| formula | space group | method | computed bandgap [eV] |
|---|---|---|---|
| CrNpSe4 | P2/m | r2SCAN+rVV10 | 0.49 |
| rhombohedral TlLaS$_{2}$ | R$\bar{3}$m | an optimally tuned hybrid with spin-orbit coupling | 2.90 |
| monoclinic K$_{2}$Tl$_{2}$CrCl$_{6}$ | C2/m | r2SCAN+U+rVV10 | 1.65 |
| orthorhombic La$_{3}$MoO$_{7}$ | Pmn2$_{1}$ | HSE06 hybrid DFT | 1.60 |